First-principles data

rhombohedral Cs2Pb2O3 (space group R-3m, No. 166) | r2SCAN+rVV10 | magnetic moment 0.0 μ_B/atom
hexagonal Pa3USb5 (space group P6_3/mcm, No. 193) | r2SCAN+rVV10 | magnetic moment 0.8 μ_B/atom
orthorhombic Rh2ZnH2 (space group Imm2, No. 44) | GGA-PBEsol | magnetic moment 0.0 μ_B/atom
monoclinic Th2NbVS6 (space group P2_1/c, No. 14) | r²SCAN | magnetic moment 0.0 μ_B/atom
tetragonal KLa2VS5 (space group I4/mcm, No. 140) | GGA-PBE | magnetic moment 0.0 μ_B/atom
tetragonal ThRuBN (space group P4/nmm, No. 129) | r²SCAN | magnetic moment 0.0 μ_B/atom
trigonal Tl3(BH4)Br2 (space group P3m1, No. 156) | r²SCAN | magnetic moment 0.0 μ_B/atom
tetragonal LiMo2O4 (space group P4_122, No. 91) | r2SCAN+U | magnetic moment 0.0 μ_B/atom